compound; space group; functional; result
Si; -; LAK; cell volume (8 atoms) 162.9 Å³
AlTi₂Te₄; C2/m; r2SCAN; "volume of the conventional unit cell 356.6 Å³; number of atoms in the cell 14; volume per atom 25.47 Å³"
rocksalt BaO; Fm3̄m; AFQMC; volume of the conventional unit cell (Z = 4) 169.6 Å³
NaLiS; P4/nmm; mBEEF; conventional cell volume (6 atoms) 102.1 Å³
HfTaC2; P4/mmm; PBEsol; volume of the unit cell (Z = 1) 46.05 Å³
Ba₄As₂Se; Fd3̄m; PET-OMat-S+D3(BJ) (machine-learned potential); "volume of the unit cell 2527 Å³; number of atoms in the cell 56"
RbLaOSe; Pmm2; PBE; volume of the conventional unit cell (Z = 1) 131.9 Å³
EuF₃; P3̄m1; r2SCAN; "cell volume 62.16 Å³; number of atoms in the cell 4"